Calculated properties

| Formula | Symmetry | Method | Result |
|---|---|---|---|
| Sr₂HfPbO₆ | Pmm2, orthorhombic | MACE-MPA-0 (machine-learned potential) | unit cell volume 150.8 Å³; number of formula units Z 1 |
| K₂CrCl₄ | Cmce, orthorhombic | DFT-PBE | volume of the unit cell 787.1 Å³; number of atoms in the cell 28 |
| Cd₃ZnSe₃Te | Pm, monoclinic | DFT-r2SCAN | unit-cell volume (8 atoms) 230.0 Å³; volume per atom 28.75 Å³ |
| Y₂Al | Pnma, orthorhombic | DFT-PBEsol | unit-cell volume 308.2 Å³; number of formula units Z 4 |
| InAl₅N₆ | C2/m, monoclinic | LAK | conventional cell volume 218.7 Å³; number of atoms in the cell 24 |
| rhombohedral FeF₃ | - | r²SCAN+rVV10 | cell volume V (hexagonal axes) 289.4 Å³; number of formula units Z 6 |
| CsCl-type HfRh | - | PET-OMat-S (machine-learned potential) | cell volume 34.90 Å³; number of atoms in the cell 2 |
| Ca₂IrPtZn | Cm, monoclinic | DFT-r2SCAN | conventional cell volume (Z = 2) 204.8 Å³; volume per atom 20.48 Å³ |